{"formula": "ordered PbZr0.5Ti0.5O3", "sg": "P4mm, tetragonal", "xc": "DFT-PBEsol", "cell volume V (10 atoms) [Å³]": 134.3}
{"formula": "Ni2OsSi", "sg": "Fm-3m, cubic", "xc": "DFT (r2SCAN)", "unit-cell volume (16 atoms) [Å³]": 188.0}
{"formula": "CoFe2O4", "sg": "Imma", "xc": "B3LYP", "unit cell volume [Å³]": 300.7, "number of atoms in the cell": 28}
{"formula": "NTiW", "sg": "I4_1md, tetragonal", "xc": "DFT-PBEsol", "conventional cell volume (12 atoms) [Å³]": 140.7}
{"formula": "GaP4Si3", "sg": "P4_332, cubic", "xc": "r2SCAN+rVV10", "unit cell volume (Z = 8) [Å³]": 1351, "volume per atom [Å³]": 21.11}
{"formula": "CH3F2NOS", "sg": "P-1, triclinic", "xc": "PET-OMAD-S+D3(BJ) (machine-learned potential)", "conventional cell volume (18 atoms) [Å³]": 204.0}
{"formula": "Au3Ga2Mg4Pt", "sg": "C2, monoclinic", "xc": "PET-OMat-S (machine-learned potential)", "unit-cell volume [Å³]": 381.0, "number of formula units Z": 2}
{"formula": "N3ScZr2", "sg": "Immm, orthorhombic", "xc": "DFT (r2SCAN)", "unit cell volume (Z = 2) [Å³]": 141.8, "volume per atom [Å³]": 11.81}
{"formula": "InGa3PAs3", "sg": "Pm", "xc": "DFT (LDA)", "unit cell volume [Å³]": 182.0, "number of atoms in the cell": 8, "volume per atom [Å³]": 22.75}
{"formula": "ordered Ta0.5Nb0.5S2", "sg": "Pm, monoclinic", "xc": "vdW-DF3-opt2", "unit-cell volume [Å³]": 115.0, "number of atoms in the cell": 6}
{"formula": "K2Hf(AsO4)2", "sg": "P-3", "xc": "DFT (r2SCAN)", "volume of the conventional unit cell [Å³]": 222.8, "number of formula units Z": 1, "volume per atom [Å³]": 17.14}
{"formula": "AsTe2", "sg": "P-3m1", "xc": "DFT-PBEsol", "unit cell volume (3 atoms) [Å³]": 81.06}
{"formula": "O2Si", "sg": "I4_1/amd, tetragonal", "xc": "PET-MAD-S 1.6 (machine-learned potential)", "volume of the conventional unit cell (Z = 4) [Å³]": 102.1}
{"formula": "TlBa2PbO6", "sg": "R-3", "xc": "DFT-PBEsol", "unit-cell volume (hexagonal axes, 30 atoms) [Å³]": 470.7}
{"formula": "AuMnNi2", "sg": "I4/mmm, tetragonal", "xc": "DFT (r2SCAN)", "unit cell volume [Å³]": 104.4, "number of atoms in the cell": 8}
{"formula": "Al2C2OW", "sg": "R3m, rhombohedral", "xc": "DFT (r2SCAN)", "unit cell volume (hexagonal axes, Z = 3) [Å³]": 198.9, "volume per atom [Å³]": 11.05}